Simulation summary

Y6GeTe5 in P-3m1 was studied in r2SCAN+D4, where its unit cell volume equals 342.5 Å³ and its number of formula units Z equals 1.
LaO₂SeTi in No. 123 was studied in PW91+U, where its unit cell volume (Z = 1) equals 84.44 Å³.